DFT results

- CrV2Se6 in C2/m, #12: r²SCAN+rVV10 Fermi-level density of states 0.35 per eV per atom
- Bi3SbS6 in P21/m: r²SCAN+rVV10 G 12 GPa, modulus of elasticity 31 GPa
- PdGeO4 in C2/m, #12: r²SCAN+rVV10 (remark: without LO-TO splitting) highest Γ-point phonon frequency 635 cm⁻¹
- SrFe5P3 in Cmcm: r²SCAN max. atomic-sphere spin moment m_s 2.64 μ_B, energy of the most stable non-altermagnetic spin configuration with respect to the most stable altermagnetic one -20 meV per magnetic atom